First-principles data

We ran r²SCAN + SOC on holes in Ga$_{4}$As$_{3}$N (P$\bar{4}$3m) (remark: The undoped crystal's own electrons and holes change the coefficient by 10 μV/K or more up to 10²¹ per cm³ at 300 K, up to 10²¹ at 600 K and up to 10²¹ at 900 K, and the second set's often at heavier doping and lower temperature too. Those values hang on the overlap, and on giving electrons and holes the same relaxation time. r2SCAN can close a real gap. HSE06 gives these bands no gap) and found that its thermoelectric power at 600 K and a carrier density of 1e+18 cm⁻³ is 24 μV K⁻¹, its thermoelectric power at 600 K and a carrier density of 1e+19 cm⁻³ is 26 μV K⁻¹, its thermoelectric power at 600 K and a carrier density of 1e+20 cm⁻³ is 47 μV K⁻¹ and its thermoelectric power at 600 K and a carrier density of 1e+21 cm⁻³ is 103 μV K⁻¹.
When holes in Ba$_{2}$ZnF$_{6}$ (Cmce) is calculated with HSE06 + SOC (remark: The holes are so heavy that they may hop rather than move in bands, which the calculation assumes), the thermoelectric power at 600 K and a carrier density of 1e+18 cm⁻³ is 826 μV K⁻¹, the thermoelectric power at 600 K and a carrier density of 1e+19 cm⁻³ is 627 μV K⁻¹, the thermoelectric power at 600 K and a carrier density of 1e+20 cm⁻³ is 428 μV K⁻¹ and the thermoelectric power at 600 K and a carrier density of 1e+21 cm⁻³ is 228 μV K⁻¹.